Computed values

With DFT-r2SCAN, we obtain for Au₂Pd₅Te (I4/mmm, No. 139) a cell volume V (Z = 2) of 261.8 Å³.
With DFT-PBEsol, we obtain for GeHfLa (P4/nmm, No. 129) a cell volume V (6 atoms) of 145.1 Å³ and a volume per atom of 24.18 Å³.
With DFT-r2SCAN, we obtain for CoN₉Nb₈ (P6̄m2, No. 187) a cell volume V (Z = 2) of 405.7 Å³ and a volume per atom of 11.27 Å³.
With PET-OMAD-S (machine-learned potential), we obtain for HNPb₂ (R3̄m, No. 166) a cell volume V (hexagonal axes, 12 atoms) of 206.2 Å³.